DFT results

Calculations on MnScO3 [P21/c] with r2SCAN+U shifted to the HSE06 gap yield a calculated optical absorption onset relative to Eg of 0.06 eV, an optical absorption edge at 10 μm⁻¹ (direct transitions only) of 3.31 eV, a direct contribution to the absorption coefficient at 589 nm of 0.00 per μm and a photovoltaic efficiency limit of a 0.5 μm film from direct optical transitions of 12.1 %.

With r2SCAN shifted to the HSE06 gap, we obtain for orthorhombic K1 Np1 O3 [#62] a calculated optical absorption onset relative to Eg of 0.04 eV, an optical absorption edge at 10 μm⁻¹ (direct transitions only) of 2.92 eV, a direct contribution to the absorption coefficient at 589 nm of 0.00 per μm and a photovoltaic efficiency limit of a 0.5 μm film from direct optical transitions of 7.7 %.

With r2SCAN+rVV10 shifted to the HSE06 gap, we obtain for orthorhombic Al4 In1 Te7 [#31] a calculated optical absorption onset relative to Eg of 0.08 eV, an optical absorption edge at 10 μm⁻¹ (direct transitions only) of 1.34 eV, a direct contribution to the absorption coefficient at 589 nm of 5.4 per μm and a photovoltaic efficiency limit of a 0.5 μm film from direct optical transitions of 13.5 %.

With r2SCAN shifted to the HSE06 gap, we obtain for monoclinic Mn1 N2 Sc1 [#12] a calculated optical absorption onset relative to Eg of 0.40 eV, an optical absorption edge at 10 μm⁻¹ (direct transitions only) of 2.41 eV, a direct contribution to the absorption coefficient at 589 nm of 1.5 per μm and a photovoltaic efficiency limit of a 0.5 μm film from direct optical transitions of 18.1 %.

Calculations on monoclinic In3 La1 Se6 [#11] with r2SCAN+rVV10 shifted to the HSE06 gap yield a calculated optical absorption onset relative to Eg of 0.27 eV, an optical absorption edge at 10 μm⁻¹ (direct transitions only) of 2.23 eV, a direct contribution to the absorption coefficient at 589 nm of 7.5 per μm and a photovoltaic efficiency limit of a 0.5 μm film from direct optical transitions of 24.7 %.

With r2SCAN shifted to the HSE06 gap, we obtain for CdO [I4/m] a calculated optical absorption onset relative to Eg of 0.04 eV, an optical absorption edge at 10 μm⁻¹ (direct transitions only) of 2.24 eV, a direct contribution to the absorption coefficient at 589 nm of 8.5 per μm and a photovoltaic efficiency limit of a 0.5 μm film from direct optical transitions of 28.5 %.

Calculations on monoclinic Hf1 O9 Sr3 V2 [#5] with r2SCAN+U shifted to the HSE06 gap yield a calculated optical absorption onset relative to Eg of 0.72 eV, an optical absorption edge at 10 μm⁻¹ (direct transitions only) of 3.00 eV, a direct contribution to the absorption coefficient at 589 nm of 0.00 per μm and a photovoltaic efficiency limit of a 0.5 μm film from direct optical transitions of 3.8 %.

With r2SCAN+rVV10 shifted to the HSE06 gap, we obtain for orthorhombic P3 Sc1 Sr3 [#62] a calculated optical absorption onset relative to Eg of 0.16 eV, an optical absorption edge at 10 μm⁻¹ (direct transitions only) of 2.36 eV, a direct contribution to the absorption coefficient at 589 nm of 0.82 per μm and a photovoltaic efficiency limit of a 0.5 μm film from direct optical transitions of 18.4 %.

With r2SCAN+U shifted to the HSE06 gap, we obtain for CePaMoO6 [P-31c] a calculated optical absorption onset relative to Eg of 0.14 eV, an optical absorption edge at 10 μm⁻¹ (direct transitions only) of 1.59 eV, a direct contribution to the absorption coefficient at 589 nm of 35 per μm and a photovoltaic efficiency limit of a 0.5 μm film from direct optical transitions of 24.7 %.

With r2SCAN shifted to the HSE06 gap, we obtain for monoclinic Ag1 F5 Pd2 [#12] a calculated optical absorption onset relative to Eg of 0.23 eV, an optical absorption edge at 10 μm⁻¹ (direct transitions only) of 3.70 eV, a direct contribution to the absorption coefficient at 589 nm of 0.00 per μm and a photovoltaic efficiency limit of a 0.5 μm film from direct optical transitions of 9.9 %.

Calculations on hexagonal Mn1 Mo1 S4 [#187] with r2SCAN+rVV10 shifted to the HSE06 gap yield a calculated optical absorption onset relative to Eg of 0.63 eV, an optical absorption edge at 10 μm⁻¹ (direct transitions only) of 1.95 eV, a direct contribution to the absorption coefficient at 589 nm of 15 per μm and a photovoltaic efficiency limit of a 0.5 μm film from direct optical transitions of 16.1 %.

With r2SCAN+U shifted to the HSE06 gap, we obtain for Rb2U3MoO12 [C2/m] a calculated optical absorption onset relative to Eg of 0.46 eV, an optical absorption edge at 10 μm⁻¹ (direct transitions only) of 3.37 eV, a direct contribution to the absorption coefficient at 589 nm of 3.5 per μm and a photovoltaic efficiency limit of a 0.5 μm film from direct optical transitions of 20.0 %.

Calculations on triclinic Hg1 Se3 Si1 [#2] with r2SCAN+rVV10 shifted to the HSE06 gap yield a calculated optical absorption onset relative to Eg of 0.37 eV, an optical absorption edge at 10 μm⁻¹ (direct transitions only) of 3.13 eV, a direct contribution to the absorption coefficient at 589 nm of 0.00 per μm and a photovoltaic efficiency limit of a 0.5 μm film from direct optical transitions of 10.6 %.

Calculations on Tl2Pu2TiS6 [C2/m] with r2SCAN+rVV10 shifted to the HSE06 gap yield a calculated optical absorption onset relative to Eg of 0.33 eV, an optical absorption edge at 10 μm⁻¹ (direct transitions only) of 1.59 eV, a direct contribution to the absorption coefficient at 589 nm of 22 per μm and a photovoltaic efficiency limit of a 0.5 μm film from direct optical transitions of 23.2 %.

Calculations on SrAg(SO4)2 [P-1] with r2SCAN shifted to the HSE06 gap yield a calculated optical absorption onset relative to Eg of 0.05 eV, an optical absorption edge at 10 μm⁻¹ (direct transitions only) of 2.17 eV, a direct contribution to the absorption coefficient at 589 nm of 0.00 per μm and a photovoltaic efficiency limit of a 0.5 μm film from direct optical transitions of 18.7 %.

Calculations on triclinic ordered FeI2.5Br0.5 [#1] with r2SCAN+U+rVV10 shifted to the HSE06 gap yield a calculated optical absorption onset relative to Eg of 0.21 eV, an optical absorption edge at 10 μm⁻¹ (direct transitions only) of 2.24 eV, a direct contribution to the absorption coefficient at 589 nm of 0.93 per μm and a photovoltaic efficiency limit of a 0.5 μm film from direct optical transitions of 18.4 %.

Calculations on monoclinic Br6 Hg1 Mn1 Rb2 [#12] with r2SCAN+U+rVV10 shifted to the HSE06 gap yield a calculated optical absorption onset relative to Eg of 1.02 eV, an optical absorption edge at 10 μm⁻¹ (direct transitions only) of 2.91 eV, a direct contribution to the absorption coefficient at 589 nm of 0.21 per μm and a photovoltaic efficiency limit of a 0.5 μm film from direct optical transitions of 9.5 %.

With r2SCAN+rVV10 shifted to the HSE06 gap, we obtain for monoclinic In1 K3 Pu2 S6 [#12] a calculated optical absorption onset relative to Eg of 0.01 eV, an optical absorption edge at 10 μm⁻¹ (direct transitions only) of 2.48 eV, a direct contribution to the absorption coefficient at 589 nm of 0.00 per μm and a photovoltaic efficiency limit of a 0.5 μm film from direct optical transitions of 16.8 %.

With r2SCAN shifted to the HSE06 gap, we obtain for tetragonal Cl1 Gd1 O4 Sb2 [#123] a calculated optical absorption onset relative to Eg of 0.86 eV, an optical absorption edge at 10 μm⁻¹ (direct transitions only) of 3.91 eV, a direct contribution to the absorption coefficient at 589 nm of 0.00 per μm and a photovoltaic efficiency limit of a 0.5 μm film from direct optical transitions of 6.8 %.

Calculations on hexagonal In1 Mn1 O3 [#185] with r2SCAN+U shifted to the HSE06 gap yield a calculated optical absorption onset relative to Eg of 0.03 eV, an optical absorption edge at 10 μm⁻¹ (direct transitions only) of 3.93 eV, a direct contribution to the absorption coefficient at 589 nm of 0.00 per μm and a photovoltaic efficiency limit of a 0.5 μm film from direct optical transitions of 12.4 %.

With r2SCAN+U+rVV10 shifted to the HSE06 gap, we obtain for CsNa2WBr8 [P-1] a calculated optical absorption onset relative to Eg of 0.20 eV, an optical absorption edge at 10 μm⁻¹ (direct transitions only) of 1.64 eV, a direct contribution to the absorption coefficient at 589 nm of 10 per μm and a photovoltaic efficiency limit of a 0.5 μm film from direct optical transitions of 27.5 %.

Calculations on monoclinic N2 Si1 Yb1 [#14] with r2SCAN shifted to the HSE06 gap + spin-orbit coupling yield a calculated optical absorption onset relative to Eg of 0.07 eV, an optical absorption edge at 10 μm⁻¹ (direct transitions only) of 2.61 eV, a direct contribution to the absorption coefficient at 589 nm of 0.00 per μm and a photovoltaic efficiency limit of a 0.5 μm film from direct optical transitions of 13.6 %.

Calculations on K4Sc3RuO8 [R-3m] with r2SCAN shifted to the HSE06 gap yield a calculated optical absorption onset relative to Eg of 0.17 eV, an optical absorption edge at 10 μm⁻¹ (direct transitions only) of 3.48 eV, a direct contribution to the absorption coefficient at 589 nm of 0.00 per μm and a photovoltaic efficiency limit of a 0.5 μm film from direct optical transitions of 4.7 %.

Calculations on orthorhombic Mo1 O6 Rb1 U1 [#74] with r2SCAN+U shifted to the HSE06 gap yield a calculated optical absorption onset relative to Eg of 0.82 eV, an optical absorption edge at 10 μm⁻¹ (direct transitions only) of 2.23 eV, a direct contribution to the absorption coefficient at 589 nm of 6.1 per μm and a photovoltaic efficiency limit of a 0.5 μm film from direct optical transitions of 2.1 %.